Computed values

HSE06 with spin–orbit coupling run on BiInSe2 (R3m), electrons finished: Seebeck coefficient at 900 K and a carrier concentration of 1e+18 cm⁻³ = 22 uV/K, Seebeck coefficient at 900 K and a carrier concentration of 1e+19 cm⁻³ = -91 uV/K, Seebeck coefficient at 900 K and a carrier concentration of 1e+20 cm⁻³ = -177 uV/K, Seebeck coefficient at 900 K and a carrier concentration of 1e+21 cm⁻³ = -95 uV/K
hybrid DFT (HSE06) run on monoclinic fergusonite-type HoNbO4, holes finished: Seebeck coefficient at 900 K and a carrier concentration of 1e+18 cm⁻³ = 802 uV/K, Seebeck coefficient at 900 K and a carrier concentration of 1e+19 cm⁻³ = 604 uV/K, Seebeck coefficient at 900 K and a carrier concentration of 1e+20 cm⁻³ = 407 uV/K, Seebeck coefficient at 900 K and a carrier concentration of 1e+21 cm⁻³ = 221 uV/K
HSE06 with spin–orbit coupling run on BiZnInS4 (Imma), holes finished: Seebeck coefficient at 900 K and a carrier concentration of 1e+18 cm⁻³ = 744 uV/K, Seebeck coefficient at 900 K and a carrier concentration of 1e+19 cm⁻³ = 563 uV/K, Seebeck coefficient at 900 K and a carrier concentration of 1e+20 cm⁻³ = 365 uV/K, Seebeck coefficient at 900 K and a carrier concentration of 1e+21 cm⁻³ = 170 uV/K
r2SCAN with spin–orbit coupling run on SrNb4O11 (P6322), electrons finished: Seebeck coefficient at 900 K and a carrier concentration of 1e+18 cm⁻³ = -817 uV/K, Seebeck coefficient at 900 K and a carrier concentration of 1e+19 cm⁻³ = -618 uV/K, Seebeck coefficient at 900 K and a carrier concentration of 1e+20 cm⁻³ = -420 uV/K, Seebeck coefficient at 900 K and a carrier concentration of 1e+21 cm⁻³ = -223 uV/K
r2SCAN with spin–orbit coupling run on K2Cd2O3 (P21/c), electrons finished: Seebeck coefficient at 900 K and a carrier concentration of 1e+18 cm⁻³ = -463 uV/K, Seebeck coefficient at 900 K and a carrier concentration of 1e+19 cm⁻³ = -272 uV/K, Seebeck coefficient at 900 K and a carrier concentration of 1e+20 cm⁻³ = -111 uV/K
HSE06 with spin–orbit coupling run on CsCl-type RuSi (Pm-3m), electrons finished: Seebeck coefficient at 900 K and a carrier concentration of 1e+18 cm⁻³ = -14 uV/K, Seebeck coefficient at 900 K and a carrier concentration of 1e+19 cm⁻³ = -14 uV/K, Seebeck coefficient at 900 K and a carrier concentration of 1e+20 cm⁻³ = -14 uV/K, Seebeck coefficient at 900 K and a carrier concentration of 1e+21 cm⁻³ = -8 uV/K
HSE06 with spin–orbit coupling run on Mg2CdTeSe2 (Cmc21), holes finished: Seebeck coefficient at 900 K and a carrier concentration of 1e+18 cm⁻³ = 727 uV/K, Seebeck coefficient at 900 K and a carrier concentration of 1e+19 cm⁻³ = 529 uV/K, Seebeck coefficient at 900 K and a carrier concentration of 1e+20 cm⁻³ = 332 uV/K, Seebeck coefficient at 900 K and a carrier concentration of 1e+21 cm⁻³ = 148 uV/K
r2SCAN with spin–orbit coupling run on laitakarite (Bi4Se3) (R-3m), holes (remark: The undoped crystal's own electrons and holes change the coefficient by 10 μV/K or more up to 10²⁰ per cm³ at 300 K, up to 10²⁰ at 600 K and up to 10²¹ at 900 K, and the second set's often at heavier doping and lower temperature too. Those values, of which some even have their sign reversed, hang on the overlap, and on giving electrons and holes the same relaxation time. r2SCAN can close a real gap. HSE06 gives these bands no gap) finished: Seebeck coefficient at 900 K and a carrier concentration of 1e+18 cm⁻³ = -74 uV/K, Seebeck coefficient at 900 K and a carrier concentration of 1e+19 cm⁻³ = -73 uV/K, Seebeck coefficient at 900 K and a carrier concentration of 1e+20 cm⁻³ = -57 uV/K, Seebeck coefficient at 900 K and a carrier concentration of 1e+21 cm⁻³ = 40 uV/K
r2SCAN with spin–orbit coupling run on tetragonal TlSe (I4/mcm), holes (remark: The undoped crystal's own electrons and holes change the coefficient by 10 μV/K or more up to 10¹⁸ per cm³ at 300 K, up to 10¹⁹ at 600 K and up to 10²⁰ at 900 K, and the second set's often at heavier doping and lower temperature too. Those values, of which some even have their sign reversed, hang on the gap, and on giving electrons and holes the same relaxation time. r2SCAN usually makes a gap too narrow. HSE06 gives these bands a gap of 0.44 eV) finished: Seebeck coefficient at 900 K and a carrier concentration of 1e+18 cm⁻³ = -103 uV/K, Seebeck coefficient at 900 K and a carrier concentration of 1e+19 cm⁻³ = -63 uV/K, Seebeck coefficient at 900 K and a carrier concentration of 1e+20 cm⁻³ = 122 uV/K
HSE06 with spin–orbit coupling run on BaZnCl4 (Pbcn), electrons finished: Seebeck coefficient at 900 K and a carrier concentration of 1e+18 cm⁻³ = -552 uV/K, Seebeck coefficient at 900 K and a carrier concentration of 1e+19 cm⁻³ = -356 uV/K, Seebeck coefficient at 900 K and a carrier concentration of 1e+20 cm⁻³ = -179 uV/K, Seebeck coefficient at 900 K and a carrier concentration of 1e+21 cm⁻³ = -77 uV/K
HSE06 with spin–orbit coupling run on Sr2MgP2 (Cmc21), electrons finished: Seebeck coefficient at 900 K and a carrier concentration of 1e+18 cm⁻³ = -565 uV/K, Seebeck coefficient at 900 K and a carrier concentration of 1e+19 cm⁻³ = -369 uV/K, Seebeck coefficient at 900 K and a carrier concentration of 1e+20 cm⁻³ = -194 uV/K, Seebeck coefficient at 900 K and a carrier concentration of 1e+21 cm⁻³ = -92 uV/K
HSE06 with spin–orbit coupling run on BiPdSbO6 (P312), electrons finished: Seebeck coefficient at 900 K and a carrier concentration of 1e+18 cm⁻³ = -553 uV/K, Seebeck coefficient at 900 K and a carrier concentration of 1e+19 cm⁻³ = -357 uV/K, Seebeck coefficient at 900 K and a carrier concentration of 1e+20 cm⁻³ = -178 uV/K, Seebeck coefficient at 900 K and a carrier concentration of 1e+21 cm⁻³ = -89 uV/K
HSE06 with spin–orbit coupling run on NaHF2 (R-3m), holes finished: Seebeck coefficient at 900 K and a carrier concentration of 1e+18 cm⁻³ = 923 uV/K, Seebeck coefficient at 900 K and a carrier concentration of 1e+19 cm⁻³ = 725 uV/K, Seebeck coefficient at 900 K and a carrier concentration of 1e+20 cm⁻³ = 527 uV/K, Seebeck coefficient at 900 K and a carrier concentration of 1e+21 cm⁻³ = 329 uV/K
HSE06 with spin–orbit coupling run on rhombohedral BaTiO3 (R3m), electrons finished: Seebeck coefficient at 900 K and a carrier concentration of 1e+18 cm⁻³ = -807 uV/K, Seebeck coefficient at 900 K and a carrier concentration of 1e+19 cm⁻³ = -609 uV/K, Seebeck coefficient at 900 K and a carrier concentration of 1e+20 cm⁻³ = -412 uV/K, Seebeck coefficient at 900 K and a carrier concentration of 1e+21 cm⁻³ = -221 uV/K
r2SCAN with spin–orbit coupling run on AuGe2S2 (C2/m), electrons (remark: The undoped crystal's own electrons and holes change the coefficient by 10 μV/K or more up to 10²¹ per cm³ at 300 K, up to 10²¹ at 600 K and up to 10²¹ at 900 K, and the second set's often at heavier doping and lower temperature too. Those values, of which some even have their sign reversed, hang on the overlap, and on giving electrons and holes the same relaxation time. r2SCAN can close a real gap. HSE06 gives these bands no gap) finished: Seebeck coefficient at 900 K and a carrier concentration of 1e+18 cm⁻³ = 26 uV/K, Seebeck coefficient at 900 K and a carrier concentration of 1e+19 cm⁻³ = 26 uV/K, Seebeck coefficient at 900 K and a carrier concentration of 1e+20 cm⁻³ = 25 uV/K, Seebeck coefficient at 900 K and a carrier concentration of 1e+21 cm⁻³ = 15 uV/K
HSE06 with spin–orbit coupling run on KAuCl4 (P21/c), holes finished: Seebeck coefficient at 900 K and a carrier concentration of 1e+18 cm⁻³ = 768 uV/K, Seebeck coefficient at 900 K and a carrier concentration of 1e+19 cm⁻³ = 569 uV/K, Seebeck coefficient at 900 K and a carrier concentration of 1e+20 cm⁻³ = 371 uV/K, Seebeck coefficient at 900 K and a carrier concentration of 1e+21 cm⁻³ = 176 uV/K